Calculated properties

orthorhombic AgNbO3 (Cmcm)
functional: r²SCAN
unit cell volume (40 atoms): 484.4 Å³

orthorhombic PtScSi (Pnma)
functional: r²SCAN
volume of the unit cell (Z = 4): 198.8 Å³

tetragonal InRu2Ta (P4/mmm)
functional: r²SCAN
cell volume V (Z = 1): 63.52 Å³

AlGaPAs (R3m)
functional: PET-OMat-S (machine-learned potential)
volume of the unit cell (hexagonal axes): 266.8 Å³
number of formula units Z: 3

rhombohedral Cu3O12ScTc3Y (R-3)
functional: r²SCAN+U+rVV10
unit cell volume (hexagonal axes, 60 atoms): 639.0 Å³

hexagonal PbRhSc3SiY3 (P-6)
functional: PBEsol
volume of the unit cell (Z = 1): 208.2 Å³
volume per atom: 23.14 Å³

tetragonal Cu3Fe3Sb2 (P-4m2)
functional: r²SCAN
cell volume V (Z = 1): 115.5 Å³

cubic Ge6Hf4Ni7 (Im-3m)
functional: PBEsol
unit cell volume: 478.3 Å³
number of atoms in the cell: 34

cubic Al2Mg3O12Si3 (Ia-3d)
functional: HSEsol
unit cell volume (Z = 8): 1472 Å³
volume per atom: 9.200 Å³

CrNi3 (I4/mmm)
functional: LDA
volume of the conventional unit cell: 81.28 Å³
number of atoms in the cell: 8
volume per atom: 10.16 Å³

BaBi2OF10 (P-1)
functional: r²SCAN+rVV10
volume of the unit cell (14 atoms): 202.4 Å³

YbCoIn5 (P4/mmm)
functional: r²SCAN
volume of the conventional unit cell (7 atoms): 154.2 Å³

PdPtAuCu2 (Cm)
functional: PET-OMat-S (machine-learned potential)
cell volume V (Z = 2): 146.1 Å³
volume per atom: 14.61 Å³

orthorhombic Co2FeOs (Cmcm)
functional: PBEsol
unit-cell volume (16 atoms): 176.0 Å³

tetragonal O2Sn (P4_2/nmc)
functional: PET-OMat-S+D3(BJ) (machine-learned potential)
unit cell volume (6 atoms): 69.95 Å³
volume per atom: 11.66 Å³

Sr5Ca2Mg (Pbam)
functional: r²SCAN
volume of the unit cell: 773.3 Å³
number of formula units Z: 2